First-principles data

crystal; symmetry; theory; total magnetization per formula unit [Bohr magnetons]
CsPd4Zn2As2; P4/mmm; r²SCAN+rVV10; 0.00
orthorhombic Ga4Sb2O9; Pbam; DFT-HSE06; 0.00
orthorhombic Nb2VO4; Pbcn; r²SCAN+U; 0.00
orthorhombic TaFeIrNi; Pmmm; DFT-HSE06; 1.96
RbBeTiS3; Cmcm; DFT-r2SCAN; 1.00
monoclinic HfMoI7; Cm; r²SCAN+rVV10; 0.00
monoclinic Cr(SeO3)2; P21/c; r²SCAN+rVV10; 2.00
rhombohedral Mg2CdIO6; R3; DFT-r2SCAN; 0.00
L12 TiNi3; Pm-3m; DFT-r2SCAN; 0.00
CuBeGaSe3; I-42d; r²SCAN+rVV10; 0.00
tetragonal Ge7OsSi8S32; P-4; r²SCANh; 0.00
monoclinic RbUO3Cl; C2/m; DFT-r2SCAN; 0.00